{"formula": "tetragonal ordered InP₀.₅As₀.₅", "sg": "No. 115", "xc": "PBEsol", "unit cell volume [Å³]": 107.1, "number of atoms in the cell": 4}
{"formula": "cubic Ru₄Cu₃NiP₄", "sg": "No. 215", "xc": "HSE06", "cell volume (Z = 1) [Å³]": 157.1}
{"formula": "cubic ErAu", "sg": "No. 221", "xc": "r2SCAN", "cell volume V (2 atoms) [Å³]": 44.26}
{"formula": "orthorhombic CsGaSb₄", "sg": "No. 62", "xc": "r2SCAN", "unit cell volume (24 atoms) [Å³]": 873.1}